TaBP2O9 (space group I-4c2, tetragonal); HSE06; calculated smallest valence-to-conduction band separation at the same k-point: 5.21 eV
orthorhombic Ni3(AsO4)2; HSE06; calculated smallest valence-to-conduction band separation at the same k-point: 4.28 eV
ThFeAsN (space group P4/nmm, tetragonal); HSE06; calculated smallest valence-to-conduction band separation at the same k-point: 1.02 eV; bandgap calculated with spin–orbit coupling (SOC): 1.02 eV
C15H12F3N3 (space group P-1, triclinic); r2SCAN+rVV10; calculated smallest valence-to-conduction band separation at the same k-point: 2.50 eV